Computed values

When Ni(BrO$_4$)$_2$·6H$_2$O in P$\bar{3}$ is calculated with r2SCAN+rVV10, the other spins edge below the valence band top is 0.13 eV and the other spins edge above the conduction band bottom is 0.01 eV. We ran r2SCAN on Mo$_2$Ti$_2$C$_3$ in C2/m and found that its density is 6.78 g/cm³, its energy above competing phases is 35 meV/atom, its cohesive energy is 6.83 eV/atom and its states at Fermi level is 0.35 per eV per atom. We ran r2SCAN+rVV10 on hexagonal AuSn (10$\bar{1}$0) on top of tetragonal CuInS$_2$ (101) and found that its shortest distance across is 2.51 Å and its interface dipole is -0.88 eV. When a-Ge$_{22}$As$_{44}$Se$_{34}$ (at.%) is calculated with r2SCAN+rVV10 (remark: a learned potential made the glass), the harmonic heat capacity (100 K) is 0.219 J/(g K), the harmonic heat capacity (150 K) is 0.267 J/(g K), the harmonic heat capacity (200 K) is 0.291 J/(g K), the harmonic heat capacity (250 K) is 0.303 J/(g K), the harmonic heat capacity (300 K) is 0.311 J/(g K) and the harmonic heat capacity (400 K) is 0.319 J/(g K). When Ti$_8$NiCu$_3$S$_{16}$ in R3m is calculated with r2SCAN, the site moments (Ni) is -0.31 μB. We ran rSCAN on Li$_5$NBr$_2$ in Immm (+2.25% shear strain between [010] and [100]) and found that its computed band gap is 2.65 eV. When a cubic GaAs (110)/rhombohedral CdCN$_2$ (11$\bar{2}$0) heterostructure is calculated with r2SCAN+rVV10 with HSE06 band edges, the valence offset (film less substrate) is 1.51 eV and the conduction offset (film less substrate) is -0.781 eV. When P4/mmm TiAl(101) on Pbcm CaNb2O4(010) is calculated with r2SCAN+rVV10 with HSE06 band edges (remark: this method failed a lab check: a barrier's change between two metals on one substrate), the electron barrier is 2.05 eV and the hole barrier is 0.0437 eV.